First-principles data

| Compound | Space group | Functional | Result |
|---|---|---|---|
| orthorhombic Ba2CuPtGe6 | Amm2 | MACE-MPA-0 (machine-learned potential) | unit cell volume (Z = 2) 443.4 Å³ |
| tetragonal ordered CaMg0.5Hg0.5Bi2 | I-4m2 | r2SCAN | unit cell volume (16 atoms) 471.4 Å³ |
| tetragonal Ba2TaTiO6 | P4/mmm | r2SCAN | unit cell volume (10 atoms) 133.0 Å³ |
| InS | I4/mcm | vdW-DF | unit cell volume (16 atoms) 461.6 Å³ |